Computed values

According to r2SCAN+rVV10, Ag4Te2SeS5 (Amm2, no. 38) has a CIE L* of 64, an a* of 0.00, a yellowness (b*) of -4 and a chroma (C*ab) of 4.
According to DFT (r2SCAN), Hf2CuZn (Amm2, no. 38) has a CIE L* of 76, an a* of -1, a yellowness (b*) of 7 and a chroma (C*ab) of 7.
At the DFT (r2SCAN) level, CaAu10Zn2 (Fmmm, no. 69) shows a CIE L* of 88, an a* of -1, a yellowness (b*) of 12 and a chroma (C*ab) of 12.
According to DFT (r2SCAN), CaPd5Sn (P4/mmm, no. 123) has a CIE L* of 79, an a* of -1, a yellowness (b*) of 4 and a chroma (C*ab) of 5.
At the r2SCAN+U level, Cu2CoO4 (Fd-3m, no. 227) shows a CIE L* of 72, an a* of -1, a yellowness (b*) of 1 and a chroma (C*ab) of 2.
At the DFT (r2SCAN) level, ErPtGe (Pnma, no. 62) shows a CIE L* of 72, an a* of -2, a yellowness (b*) of 5 and a chroma (C*ab) of 5.
At the DFT (r2SCAN) level, La2ScPt7P3 (I-4m2, no. 119) shows a CIE L* of 77, an a* of -2, a yellowness (b*) of 7 and a chroma (C*ab) of 7.
According to DFT (r2SCAN), CaYAu3 (Cmcm, no. 63) has a CIE L* of 78, an a* of -1, a yellowness (b*) of 10 and a chroma (C*ab) of 10.
According to DFT (r2SCAN), BaCu3S3 (R-3) has a CIE L* of 51, an a* of -2, a yellowness (b*) of -12 and a chroma (C*ab) of 12.
According to DFT (r2SCAN), NbRhGa2 (P4/mmm, no. 123) has a CIE L* of 78, an a* of -2, a yellowness (b*) of 6 and a chroma (C*ab) of 7.
At the DFT (r2SCAN) level, MgZn4Bi (F-43m, no. 216) shows a CIE L* of 93, an a* of 0.00, a yellowness (b*) of -1 and a chroma (C*ab) of 1.
At the DFT (r2SCAN) level, Sc2AgAl2 (C2/m) shows a CIE L* of 76, an a* of 2, a yellowness (b*) of 8 and a chroma (C*ab) of 8.
According to DFT (r2SCAN), HfTaMo14 (Cmmm, no. 65) has a CIE L* of 81, an a* of 1, a yellowness (b*) of 0.00 and a chroma (C*ab) of 1.
According to DFT (r2SCAN), W2CoRh (I4/mmm, no. 139) has a CIE L* of 84, an a* of 0.00, a yellowness (b*) of 3 and a chroma (C*ab) of 3.
According to DFT (r2SCAN), ScNbPt6 (P4/mmm, no. 123) has a CIE L* of 82, an a* of -1, a yellowness (b*) of 0.00 and a chroma (C*ab) of 1.
According to r2SCAN+rVV10, SrBi (P4/mmm) has a CIE L* of 75, an a* of -5, a yellowness (b*) of 25 and a chroma (C*ab) of 26.